Simulation summary

| compound | symmetry | functional | reflectance (450 nm) [%] | reflectance (550 nm) [%] | reflectance (633 nm) [%] | reflectance (650 nm) [%] |
|---|---|---|---|---|---|---|
| Mo₃CrGa₂C₂ | No. 156 | r2SCAN | 46 | 48 | 51 | 52 |
| Y₃Ni₂Zn₉ | No. 71 | r2SCAN | 57 | 56 | 63 | 64 |
| CuAgZn₄ | No. 123 | r2SCAN | 67 | 65 | 63 | 63 |
| Cu₃Zn₄Ga | No. 51 | r2SCAN | 75 | 70 | 68 | 68 |
| Sr₂YPd₄Ga₃ | No. 115 | r2SCAN | 47 | 56 | 59 | 61 |
| Mg₆Cu₂Al | No. 71 | r2SCAN | 83 | 85 | 84 | 84 |
| TaRu2Rh | P4/mmm | r2SCAN | 63 | 56 | 56 | 56 |
| ZrTiCu₂ | No. 225 | r2SCAN | 43 | 37 | 47 | 50 |
| MgAuGa | No. 189 | r2SCAN | 63 | 63 | 66 | 68 |
| LaIrAuGa₂ | No. 129 | r2SCAN | 54 | 57 | 61 | 61 |
| CoNi₄Rh₄ | No. 139 | r2SCAN | 69 | 72 | 72 | 72 |
| Ba₄PdSi₃ | No. 25 | r2SCAN | 41 | 43 | 43 | 43 |
| CaIrSn | No. 129 | r2SCAN | 38 | 45 | 50 | 51 |
| Pt3SnBi2 | Cmcm | r2SCAN | 59 | 68 | 72 | 72 |
| BaMgPd | No. 62 | r2SCAN | 47 | 44 | 56 | 57 |
| Ca₆Bi₂ON | No. 225 | r2SCAN | 32 | 23 | 16 | 14 |
| NbMnB₄ | No. 191 | r2SCAN | 46 | 52 | 55 | 55 |
| La3Ni4Al4 | I-43m | r2SCAN | 51 | 53 | 55 | 55 |
| Sc₂TiPt₂In₃ | No. 38 | r2SCAN | 55 | 58 | 60 | 61 |
| Au₈ZnIn₂ | No. 71 | r2SCAN | 69 | 74 | 79 | 80 |
| La₃Pt₂Ga₄ | No. 12 | r2SCAN | 50 | 54 | 56 | 57 |
| Ca₂Mg₃Au₂Ga | No. 8 | r2SCAN | 61 | 61 | 59 | 60 |
| MgZr₅In₄ | No. 123 | r2SCAN | 47 | 46 | 47 | 47 |
| SrMgAg₂Ge | No. 44 | r2SCAN | 57 | 52 | 51 | 52 |